DFT results

compound	symmetry	system	functional	remark	result
tetragonal Fe5 Ga4 Si1	P4/mmm	-	HSE06	-	magnetic moment 0.71 μB per atom
Y2In3Sn	Pmm2	-	r2SCAN	-	density of states at the Fermi level 0.34 per eV per atom
monoclinic Fe1 Ge2 Hf1 Zr1	C2/m	-	r2SCAN	metallic, and in good metals electrons carry most of the heat	Pugh's ratio B/G 1.73; longitudinal wave velocity 5.20 km s⁻¹; transverse speed of sound 2.97 km s⁻¹; average elastic wave velocity vm 3.30 km s⁻¹; Debye characteristic temperature 382 K; κL,min 0.94 W/(m K)
monoclinic Al2 Au5 Zn1	C2/c	-	r2SCAN	-	Au 5d partial density of states at the Fermi level per eV per Au atom 0.083; Zn 3d partial density of states at the Fermi level per eV per Zn atom 0.009; Al 3p partial density of states at the Fermi level per eV per Al atom 0.38
cubic Co1 Fe1 Si1 W1	F-43m	fixed NbFeCoSi cell	PBEsol	-	magnetic moment 0.62 μB per atom
tetragonal As2 In1 O8 Y1	I-4m2	-	r2SCAN	-	phonon frequency ω of the mode with the highest Raman intensity 902 cm^-1; percentage contribution of the strongest mode to the total integrated Raman intensity 33; scattering efficiency of the strongest Raman-active phonon 140 ×10⁻⁹ per cm per sr; total Raman scattering efficiency 440 ×10⁻⁹ per cm per sr; average high-frequency dielectric constant ε∞ 3.54
Pt2GaSe5F	Pmm2	-	r2SCAN+rVV10	-	magnetic moment 0.00 μB per atom
tetragonal In1 Ir1 Nb1 Rh1	I-4m2	-	r2SCAN	-	Nb 4d partial density of states at the Fermi level per eV per Nb atom 0.63; Rh 4d partial density of states at the Fermi level per eV per Rh atom 0.35; Ir 5d partial density of states at the Fermi level per eV per Ir atom 0.26; In 5s partial density of states at the Fermi level per eV per In atom 0.004; In 5p partial density of states at the Fermi level per eV per In atom 0.10
trigonal Cd5 Hg1 Se6	P31m	-	r2SCAN	-	E_form -0.68 eV/atom
LuCrOS2	C2/m	-	r2SCAN	-	per-atom electron population of the occupied O(2p) states 4.9; O 2p-band center vs. VBM (occupied states) -4.43 eV; per-atom electron population of the occupied S(3p) states 4.7; S 3p-band center vs. VBM (occupied states) -3.40 eV
trigonal ordered Cd₀.₇₅Zn₀.₂₅S₀.₇₅Te₀.₂₅	P3m1	+2% axial strain in the [11-20] direction	r2SCAN	-	lattice parameter along the a axis 4.171 Å; length of lattice vector c 13.77 Å; crystal density 4.941 g/cc; mean nearest-neighbor separation 2.507 Å; shortest center-to-vertex distance in the Te coordination polyhedron 2.751 Å; d_max from Te to its first coordination shell 2.819 Å
orthorhombic F5 In1 Na2	Cmcm	-	r2SCAN	-	c-axis hole effective mass 1.3 m0